DFT results

* monoclinic GaAl2P3 (space group Cc), uniaxially strained by -1% along [100]: HSE06 calculated E_gap 2.19 eV
* tetragonal Ca2TiO4(103) surface (space group I4/mmm), top layer half a layer of O, then Ca, from the bulk band edges: HSE06 surface electron affinity 3.67 eV
* trigonal ordered AgIn0.5Ga0.5O2 (space group P-3m1), temperature: 300 K: r2SCAN median mean free path of heat carriers 44 nm, median group velocity vg of the heat carriers 3.1 km/s, κ-weighted median phonon relaxation time 14 ps
* tetragonal Cr4Al3 (space group I4/mmm): r2SCAN compression modulus 108 GPa
* L10 PdHg: r2SCAN averaged Pd self-IFC 77 N/m, averaged Hg self-IFC 104 N/m
* monoclinic SrSeO4 (strontium selenate) (space group P2_1/c), mobile holes (h⁺): HSE06 with spin–orbit coupling (remark: The holes are so heavy that they may hop rather than move in bands, which the calculation assumes) maximum power factor divided by relaxation time at room temperature 7.8 ×10¹⁰ W/(m K² s), maximum power factor divided by relaxation time at 600 K 8.8 ×10¹⁰ W/(m K² s), maximum power factor divided by relaxation time at 900 K 8.8 ×10¹⁰ W/(m K² s)
* MgGeTe2 (space group No. 166), substitutional Sm impurity at the Ge site, growth conditions giving the lowest defect formation energy: r2SCAN+rVV10 with HSE06 band edges charge-state +1 formation energy (EF at the VB maximum) -0.22 eV, charge-state 0 formation energy (EF at the VB maximum) 0.41 eV
* monoclinic NaMnF4 (space group P2_1/c): r2SCAN+U electron effective mass along a direction 19° from [001] 6.1 m_0, electron effective mass me* along the b direction 12 m_0, effective electron mass at 19° to the a* axis 17 m_0
* monoclinic C16H14BaO8 (space group C2/c): r2SCAN+rVV10 volume per atom 10.4 Å³ per atom
* Ca2Sn3O8 (space group C2/m): r2SCAN rms displacement u_rms of Ca along [100] at T = 298 K 0.075 Å, root-mean-square displacement of calcium atoms along b at 298 K 0.078 Å, rms displacement of Ca along c at 298 K 0.083 Å, rms displacement u_rms of Sn along [100] at T = 298 K 0.071 Å, root-mean-square displacement of tin atoms along b at 298 K 0.061 Å, rms displacement of Sn along c at 298 K 0.061 Å
* cubic Sc4Ir7P6 (space group Im-3m): r2SCAN compression modulus 206 GPa
* monoclinic Tl2HfO3 (space group P2_1/m): r2SCAN+rVV10 Tl 6s PDOS per atom integrated over occupied states 1.6, normalized first moment of the occupied Tl 6s projected density of states about the VBM -3.55 eV, Tl 6p PDOS per atom integrated over occupied states 0.8, normalized first moment of the occupied Tl 6p projected density of states about the VBM -3.21 eV, Hf 5d PDOS per atom integrated over occupied states 1.7, normalized first moment of the occupied Hf 5d projected density of states about the VBM -3.54 eV
* orthorhombic ordered HgSe0.5Te0.5 (space group I2_12_12_1): TM (remark: doubtful: it includes the strain energy of another functional's geometry) formation enthalpy -0.09 eV/atom
* Mg2ZnP2 (space group P3m1), Zn on P's site, site 1a at 0 0 0.61: r2SCAN with HSE06 band edges (remark: further charges may be stable) no-phonon line energy for electron trapping by the defect in charge state +1 0.85 eV, reorganization energy for electron capture by the q = +1 defect 0.38 eV, average phonon energy for electron capture in charge state +1 23 meV, Huang–Rhys factor (lower bound) for electron capture in the +1 charge state 16.5, classical activation energy for non-radiative electron capture by a centre of charge +1 0.14 eV, free-to-bound emission peak (radiative electron capture, initial q = +1) 0.47 eV
* cubic Tl3O4 (space group Fd-3m): r2SCAN interband imaginary permittivity ε″ at 3 eV 4.4, interband imaginary permittivity ε″ at 5 eV 3.1
* orthorhombic Mn2Ru3Al (space group Cmmm): r2SCAN C44 155 GPa, C55 158 GPa, C66 77.0 GPa